Calculated properties

When NbIrCo4 (F-43m) is calculated with SOGGA, the total magnetization per formula unit is 5.38 Bohr magnetons.